r2SCAN gives orthorhombic BaPd5Ga2 (space group Immm) a N(E_F) of 0.27 per eV per atom.
r2SCAN+rVV10 predicts that monoclinic FrCr5Te8 (space group C2/m) has a N(E_F) of 0.20 per eV per atom.